AcH2I in P-3m1 by r2SCAN+rVV10 → E_exf 13.0 meV/Å^2, per-atom exfoliation energy 26 meV atom⁻¹, exfoliation energy from a more stable stacking 13.3 meV/Å^2